Within r2SCAN+rVV10, monoclinic PbSb2O4 [C2/m] is found to have a volume of the unit cell (28 atoms) of 486.4 Å³. Within r2SCAN+SOC, cubic ZrNbV4 [F-43m] is found to have a conventional cell volume (24 atoms) of 377.4 Å³ and a volume per atom of 15.73 Å³. Within r2SCAN+D3(BJ)-ATM, monoclinic Cu3Sn4 [C2/m] is found to have a unit cell volume of 271.6 Å³ and a number of formula units Z of 2. Within PET-OMAD-S (machine-learned potential), Cu4SnTe4 [I-42m] is found to have a volume of the conventional unit cell of 433.4 Å³ and a number of formula units Z of 2. Within r2SCAN, monoclinic K3Tb(PO4)2 [P21/m] is found to have a unit cell volume (Z = 2) of 388.4 Å³. Within r2SCAN, at 300 K with vibrations, ilmenite-type MgTiO3 is found to have a cell volume V (hexagonal axes, 30 atoms) of 310.8 Å³. Within HSE06, orthorhombic GeS is found to have a conventional cell volume of 174.6 Å³, a number of formula units Z of 4 and a volume per atom of 21.82 Å³. Within PBEsol, monoclinic Hf4ZrC2N3 [C2/m] is found to have a volume of the conventional unit cell (Z = 2) of 237.0 Å³. hexagonal PdBi [P63/mmc] was studied in r2SCAN+rVV10, where its volume of the conventional unit cell (4 atoms) equals 89.12 Å³. Within vdW-DF, monoclinic Pd4Ag5 [C2/m] is found to have a unit cell volume (18 atoms) of 321.1 Å³. Within LDA, orthorhombic TaSi [Cmmm] is found to have a unit cell volume of 60.44 Å³ and a number of atoms in the cell of 4. Within r2SCAN, Zn3HgS3Te [Pmm2] is found to have a volume of the unit cell of 184.6 Å³, a number of atoms in the cell of 8 and a volume per atom of 23.08 Å³. Within r2SCAN+rVV10, tetragonal TiSiPo [P4/nmm] is found to have a unit cell volume (6 atoms) of 129.9 Å³ and a volume per atom of 21.65 Å³. wurtzite GaAs [P63mc] was studied in PBEsol, where its unit-cell volume (4 atoms) equals 90.55 Å³. cubic Pb6SnO8 [Fm-3m] was studied in LDA, where its unit cell volume equals 1048 Å³ and its number of formula units Z equals 4. Within PBE, monoclinic AgCd2InSe4 [Cm] is found to have a unit cell volume (Z = 2) of 470.8 Å³. Within r2SCAN, tetragonal Li2Au5Cd [I4/mmm] is found to have a conventional cell volume of 267.5 Å³ and a number of atoms in the cell of 16. rhombohedral ZrHfN2 [R-3m] was studied in r2SCAN, where its cell volume (hexagonal axes) equals 141.5 Å³, its number of formula units Z equals 3 and its volume per atom equals 11.79 Å³. Within LDA, Si4GeSn3 [Cmm2] is found to have a cell volume V of 389.7 Å³ and a number of formula units Z of 2. rocksalt CaSe was studied in PBEsol, where its unit-cell volume equals 202.0 Å³ and its number of atoms in the cell equals 8. Within r2SCAN, K3RbMgP2 [R3m] is found to have a volume of the unit cell (hexagonal axes, Z = 3) of 794.0 Å³ and a volume per atom of 37.81 Å³. Within r2SCAN, monoclinic Ni5Rh4Cu [C2/m] is found to have a unit cell volume (Z = 2) of 243.4 Å³. Within PBEsol, monoclinic ZnSnGeO5 [C2/c] is found to have a cell volume V (32 atoms) of 417.6 Å³. Li2MgPd2 [P-3m1] was studied in r2SCAN, where its volume of the unit cell (Z = 1) equals 88.00 Å³. Within PET-OMat-S (machine-learned potential), GaInAl2N4 [C2/m] is found to have a cell volume V of 158.8 Å³, a number of formula units Z of 2 and a volume per atom of 9.924 Å³. Sr4BiTe2Br [I4/mmm] was studied in GAM, where its unit-cell volume equals 639.8 Å³ and its number of atoms in the cell equals 16. Within r2SCAN, tetragonal YTaRu4Sn2 [I41/amd] is found to have a volume of the unit cell of 536.0 Å³ and a number of atoms in the cell of 32. Within r2SCAN+rVV10, TlCe2S6 [Immm] is found to have a cell volume of 452.0 Å³ and a number of atoms in the cell of 18. rhombohedral Sc2Mg3Co3 [R-3m] was studied in r2SCAN, where its volume of the conventional unit cell (hexagonal axes) equals 3784 Å³ and its number of atoms in the cell equals 216. Within SCAN, MoVC2 [R-3m] is found to have a unit-cell volume (hexagonal axes, 12 atoms) of 115.1 Å³. tetragonal TiSiSb [P4/nmm] was studied in PET-MAD-S 1.6 (machine-learned potential), where its volume of the conventional unit cell equals 107.3 Å³, its number of formula units Z equals 2 and its volume per atom equals 17.88 Å³. Within r2SCAN, TaVC2 [P63/mmc] is found to have a cell volume V of 80.08 Å³, a number of atoms in the cell of 8 and a volume per atom of 10.01 Å³.